{"compound": "TiSnPtSe6", "space_group": "P3m1", "system": "+3.6% (0001) biaxial strain", "method": "r2SCAN+D3(BJ)", "softest optical mode frequency at q = 0 (negative if unstable) [cm-1]": 22.56}
{"compound": "BaMgSiO4", "space_group": "P63", "method": "r2SCAN", "ΔE(VB1–VB2) [eV]": 0.00}
{"compound": "ScTiN2(0001) slab", "space_group": "R-3m", "system": "outermost layer a half-occupied layer of Sc, subsurface N", "method": "r2SCAN", "change in distance of the outermost Sc atoms from the slab midplane on relaxation [Å]": -0.21}
{"compound": "Ho2Ru3Ge5", "space_group": "Ibam", "method": "r2SCAN", "interband ε_2 at 0.5 eV": 26, "interband ε_2 at 0.75 eV": 32, "interband ε_2 at 1 eV": 26, "interband ε_2 at 1.25 eV": 18, "interband ε_2 at 1.5 eV": 19, "interband ε_2 at 2 eV": 15}
{"compound": "SrCa(O2)2", "space_group": "C2", "system": "valence-band holes", "method": "r2SCAN+SOC", "Seebeck coefficient (1e+18 cm⁻³ doping, 300 K) [μV K⁻¹]": 596, "Seebeck coefficient (1e+19 cm⁻³ doping, 300 K) [μV K⁻¹]": 399, "Seebeck coefficient (1e+20 cm⁻³ doping, 300 K) [μV K⁻¹]": 212, "Seebeck coefficient (1e+21 cm⁻³ doping, 300 K) [μV K⁻¹]": 99}
{"compound": "HgC4N2H4Br2", "space_group": "C2/m", "method": "HSE06", "high-frequency dielectric constant ε_∞": 3.53, "refractive index n": 1.88, "Δn": 0.107, "R (below E_g)": 0.093, "electronic part of the polarisability (α_el) [Å³ per formula unit]": 20.0}
{"compound": "Cs4RbKAs2", "space_group": "P-6m2", "method": "r2SCAN+rVV10", "Bader volume averaged over Cs sites [Å^3]": 43.0, "Bader volume averaged over Rb sites [Å^3]": 32.7, "Bader volume averaged over K sites [Å^3]": 27.1, "Bader volume averaged over As sites [Å^3]": 57.7}
{"compound": "Mg3La contact on 3C-SiC(110)", "method": "r2SCAN", "interfacial energy σ [J/m^2]": 1.65}
{"compound": "ErSI", "space_group": "Pmmn", "method": "r2SCAN+rVV10", "V_zz at the S nucleus [×10²¹ V/m²]": -0.46, "asymmetry parameter of the electric field gradient at S": 0.79, "magnitude of e²qQ/h at the S site [MHz]": 0.775, "highest NQR transition frequency for S [MHz]": 0.426, "V_zz at the I nucleus [×10²¹ V/m²]": -11.8, "asymmetry parameter of the electric field gradient at I": 0.15}
{"compound": "UHSI", "space_group": "R3m", "method": "HSE06", "calculated energy band gap [eV]": 2.39}
{"compound": "CsCe2S6", "space_group": "Amm2", "method": "r2SCAN+rVV10", "charge-current spin polarization P_j [%]": 100}
{"compound": "SnClF", "space_group": "Pnma", "method": "r2SCAN+rVV10", "K_0 [GPa]": 21}